{"formula": "NiCsO2", "sg": "I-42d", "xc": "r2SCAN+U", "conventional cell volume (16 atoms) [Å³]": 281.9, "volume per atom [Å³]": 17.62}
{"formula": "NbHfC2", "sg": "P4/mmm", "xc": "LDA", "conventional cell volume [Å³]": 45.37, "number of formula units Z": 1, "volume per atom [Å³]": 11.34}
{"formula": "CuPd2Mn", "sg": "Fm-3m", "xc": "r2SCAN+rVV10", "conventional cell volume (16 atoms) [Å³]": 221.6}
{"formula": "Ni8Pt2FeMn", "sg": "C2/m", "xc": "HISS", "conventional cell volume [Å³]": 310.8, "number of formula units Z": 2}
{"formula": "InAlPAs", "sg": "Pmm2", "xc": "LAK", "conventional cell volume (4 atoms) [Å³]": 99.93}
{"formula": "Ba4S3", "sg": "Pm-3m", "xc": "r2SCAN", "conventional cell volume (7 atoms) [Å³]": 262.8}
{"formula": "ScLu2SiC", "sg": "Cmcm", "xc": "r2SCAN", "conventional cell volume [Å³]": 383.0, "number of formula units Z": 4, "volume per atom [Å³]": 19.15}
{"formula": "Al6Zn2Ru", "sg": "P-62m", "xc": "HSEsol", "conventional cell volume [Å³]": 136.0, "number of formula units Z": 1}